Crystal	Space group	Case	Method	Remark	Result
K<sub>2</sub>C<sub>6</sub>O<sub>4</sub>Br<sub>2</sub>·2H<sub>2</sub>O	P2<sub>1</sub>/c	-	r2SCAN+rVV10	-	splitting of the top two valence bands 0.00 eV
Bi<sub>3</sub>GaS<sub>6</sub>	Cmc2<sub>1</sub>	-	r2SCAN+rVV10	-	upper bound on the polarization switching barrier 222 meV atom⁻¹; upper bound to the double-well depth of the polar distortion 222 meV atom⁻¹; upper limit on the intrinsic ferroelectric switching field E<sub>sw</sub> 203 MV/cm; E<sub>nonpolar</sub> − E<sub>polar</sub> 222 meV atom⁻¹
Ge<sub>2</sub>Ru<sub>2</sub>Y	I4/mmm	-	r²SCAN	-	mean ε2 over 800–2500 nm (interband only, no Drude term) 21
MoSSb<sub>2</sub>	C2/m	-	r²SCAN	-	ε″ (interband, 3 eV) 17; ε″ (interband, 5 eV) 11
Ca3MgMnO6	R-3c	-	r2SCAN+U and HSE06	-	high-frequency dielectric constant ε<sub>∞</sub> 3.98; vibrational part of the static dielectric constant 9.74; refractive index n 1.99; optical birefringence 0.037; sub-bandgap reflectance 0.110; optical polarizability 15.1 Å³ per formula unit
AgCd<sub>2</sub>GaO<sub>4</sub>	I-42m	-	r²SCAN	-	bulk modulus 104 GPa
EuFeOsP<sub>2</sub>	I-4m2	-	r²SCAN	-	formation energy from the elements -0.78 eV per atom
ordered ZnTe<sub>0.5</sub>Se<sub>0.5</sub>	I-42d	N<sub>Se</sub>, in the growth that favours it most	r2SCAN+rVV10 with HSE06 band edges	-	formation energy at the VBM for charge state 0 2.44 eV; formation energy at the VBM for charge state -1 2.50 eV
YNbON2	P1	-	HSE	-	calculated direct gap E<sub>g</sub>^dir 2.66 eV; calculated SOC-corrected band gap 2.32 eV
La<sub>2</sub>NiPd<sub>3</sub>Sn<sub>4</sub>	P-4m2	-	r²SCAN	-	CIE L* 76; a* (CIELAB colour) 1; color parameter b* 14; CIE 1976 a,b chroma 14
ScTiGe4	-	(010) film, about 9 Å thick (on the ordered crystal's own axes), with Y for the outermost Sc	HSE	doubtful	E<sub>vac</sub> − E<sub>F</sub> 4.06 eV
AlLi<sub>4</sub>Mg	P3m1	-	r2SCAN+rVV10	-	calculated bandgap energy 0.00 eV
Ba3Sc2MoO9	P-3m1	electrons	HSE06 + spin-orbit coupling	-	thermoelectric power (TEP) at 600 K with doping of 1e+18 per cubic centimetre -759 uV/K; thermoelectric power (TEP) at 600 K with doping of 1e+19 per cubic centimetre -560 uV/K; thermoelectric power (TEP) at 600 K with doping of 1e+20 per cubic centimetre -362 uV/K; thermoelectric power (TEP) at 600 K with doping of 1e+21 per cubic centimetre -167 uV/K
cubic BaF<sub>2</sub>(111) slab	-	terminated by F over Ba, from the bulk band edges	HSE	-	surface electron affinity χ 0.16 eV
double perovskite HfLa<sub>2</sub>MgO<sub>6</sub>	-	-	HSE	-	calculated direct gap E<sub>g</sub>^dir 6.18 eV; calculated SOC-corrected band gap 6.16 eV; calculated smallest direct gap including spin–orbit coupling (SOC) 6.17 eV
pseudocubic Si3P4	P-43m	-	GGA-PBEsol	-	volume per atom 18.2 Å^3/atom
Al<sub>4</sub>IrPdSr<sub>2</sub>	Amm2	-	r²SCAN	-	DOS at E<sub>F</sub> with SOC 0.45 per eV per atom
scheelite-type EuO<sub>4</sub>W	-	-	r2SCAN0	-	calculated direct gap E<sub>g</sub>^dir 3.15 eV
CsTbCdSe3	Cmcm	at 300 K	r2SCAN+rVV10	-	median free path of the heat carriers 13 nm; median heat-carrier speed 1.4 km/s; median lifetime of heat-carrying phonons 9.9 ps
CoFe<sub>3</sub>Ti<sub>4</sub>	Pmmm	-	r²SCAN	-	intensity reflection coefficient at 450 nm 53 %; intensity reflection coefficient at 550 nm 52 %; intensity reflection coefficient at 633 nm 56 %; intensity reflection coefficient at 650 nm 56 %
CuRuSn<sub>4</sub>	I4/mcm	-	r²SCAN	-	bare intraband plasma frequency ħω_p 3.78 eV; minimum unscreened plasma energy over polarizations 3.55 eV; lowest bulk plasmon energy 14.35 eV; solar absorptivity of the opaque material 45 %; luminous transmittance of a 10 nm thick film 14 %; energy width ΔE of the hyperbolic window 0.00 eV
AgPd<sub>2</sub>Sn<sub>8</sub>	C2/m	-	r²SCAN	-	formation energy from the elements -0.05 eV per atom
IrPt<sub>5</sub>Rh<sub>4</sub>	P-1	-	r²SCAN	-	Fermi-level density of states 1.49 per eV per atom
Pd<sub>6</sub>SbZr	P4/mmm	-	r²SCAN	-	per-atom electron population of the occupied Zr(4d) states 2.7; mean energy of the filled zirconium 4d states measured from the Fermi level -3.38 eV; per-atom electron population of the occupied Pd(4d) states 9.3; mean energy of the filled palladium 4d states measured from the Fermi level -3.23 eV; per-atom electron population of the occupied Sb(5s) states 1.6; mean energy of the filled antimony 5s states measured from the Fermi level -10.14 eV